First-principles data

We ran r2SCAN+rVV10 on Mg(10-11) on a BaSnF6(01-12) substrate (remark: this method failed a lab check: work of separation) and found that its ideal work of separation (W_sep) is 2.05 J m-2.
When Sb(0001) on a TaMoN(001) substrate is calculated with r2SCAN+rVV10, the ideal work of separation (W_sep) is 0.92 J m-2, the shortest film–substrate distance is 2.90 Å and the Φ(film) − Φ(substrate) is 1.47 eV.
We ran r2SCAN+rVV10 on LiTa3O8(110) on a GaAsO4(01-12) substrate and found that its ideal work of separation (W_sep) is 1.16 J m-2, its shortest film–substrate distance is 1.81 Å and its interface dipole barrier is 0.23 eV.
We ran r2SCAN+rVV10 on Ta5Si3(101) on a Pd(111) substrate and found that its ideal work of separation (W_sep) is 4.79 J m-2, its shortest film–substrate distance is 2.39 Å and its Φ(film) − Φ(substrate) is -1.18 eV.